First-principles data

PBEsol+DMFT predicts that FeCoNi4 in C2/m has a max. long-lived d moment (PM state) of 2.362 μ_B and a maximum equal-time d-shell moment of 2.653 μ_B.
PBEsol+DMFT predicts that ScFe5 in P6/mmm has a max. long-lived d moment (PM state) of 1.584 μ_B, a maximum equal-time d-shell moment of 2.261 μ_B and an effective mass enhancement of 3.632.